First-principles data

Compound  Symmetry  Theory  Result
WSi<sub>3</sub>  Pm-3n  DFT-r2SCAN  unit cell volume (8 atoms) 109.4 Å³; volume per atom 13.68 Å³
SiNH6F  R3m  PET-OMat-S+D3(BJ) (machine-learned potential)  unit cell volume (hexagonal axes, Z = 3) 268.3 Å³; volume per atom 9.936 Å³